According to PET-OMat-S (machine-learned potential), LaTh (Pm-3m, No. 221) has a unit cell volume (2 atoms) of 69.26 Å³ and a volume per atom of 34.63 Å³.
At the r²SCAN level, HfLuO3F (P2_1, No. 4) shows a unit cell volume (12 atoms) of 146.5 Å³.
At the r2SCAN+rVV10 level, C4H5AgN2 (P2_1/c, No. 14) shows a unit cell volume of 467.0 Å³, a number of atoms in the cell of 48 and a volume per atom of 9.730 Å³.
At the PET-OMat-S (machine-learned potential) level, FeCo2Ga (Fm-3m) shows a unit cell volume (Z = 4) of 187.2 Å³ and a volume per atom of 11.70 Å³.
According to GGA-PBEsol, o-hafnium oxide (Pca2_1, No. 29) has a unit cell volume of 132.3 Å³ and a number of atoms in the cell of 12.
At the CHGNet 0.3.0 (machine-learned potential) level, FeLa2LiO6 (R-3, No. 148) shows a unit cell volume (hexagonal axes) of 353.2 Å³, a number of formula units Z of 3 and a volume per atom of 11.77 Å³.
At the r²SCAN level, bismuth phosphate (BiPO4) (I4_1/amd, No. 141) shows a unit cell volume (Z = 4) of 313.9 Å³ and a volume per atom of 13.08 Å³.
At the r²SCAN level, InTi4SiC2 (P-6m2, No. 187) shows a unit cell volume (8 atoms) of 111.5 Å³.
According to r²SCAN, Al2In4P3SbAs2 (R3, No. 146) has a unit cell volume (hexagonal axes, Z = 3) of 937.1 Å³.
According to HSE, CuRh2Mo (Pmmm, No. 47) has a unit cell volume (4 atoms) of 54.07 Å³ and a volume per atom of 13.52 Å³.
At the r²SCAN level, Mg3SeS2 (P-3m1, No. 164) shows a unit cell volume (Z = 1) of 110.8 Å³.
According to r2SCAN+D4, silver bismuth sulfide (AgBiS2) (P-3m1, No. 164) has a unit cell volume of 89.40 Å³ and a number of atoms in the cell of 4.
At the GGA-PBEsol level, Al2CoIr2FeNb2 (P-4m2, No. 115) shows a unit cell volume of 112.2 Å³ and a number of formula units Z of 1.
At the r2SCAN+rVV10 level, GeSb2Te4 (I-4m2) shows a unit cell volume of 437.1 Å³ and a number of atoms in the cell of 14.
At the MACE-MPA-0 (machine-learned potential) level, InNi6As (P4/mmm, No. 123) shows a unit cell volume (Z = 1) of 98.39 Å³.
According to r²SCAN, AuMn3V2 (P6_3/mmc, No. 194) has a unit cell volume (12 atoms) of 153.1 Å³.
At the r²SCAN level, Zn2Au3Ta (P4/mmm, No. 123) shows a unit cell volume (6 atoms) of 97.47 Å³ and a volume per atom of 16.24 Å³.
According to optB88-vdW, MgPbS2 (R3m, No. 160) has a unit cell volume (hexagonal axes, 12 atoms) of 345.6 Å³.
According to HSE, Al6N5P (R3, No. 146) has a unit cell volume (hexagonal axes, Z = 3) of 421.0 Å³.
At the GGA-PBEsol level, zinc-blende ZnSe shows a unit cell volume of 178.9 Å³ and a number of atoms in the cell of 8.
At the MACE-MPA-0 (machine-learned potential) level, ordered Ba0.5Sr0.5As2O6 (P2/m, No. 10) shows a unit cell volume (18 atoms) of 244.0 Å³.
According to r²SCAN, FeCsOS (Ima2, No. 46) has a unit cell volume (16 atoms) of 370.2 Å³.
According to r2SCAN+U, OsCrF8 (C2/m, No. 12) has a unit cell volume (Z = 2) of 250.0 Å³.
According to r²SCAN, KCsH2F4 (I422, No. 97) has a unit cell volume of 261.5 Å³ and a number of formula units Z of 2.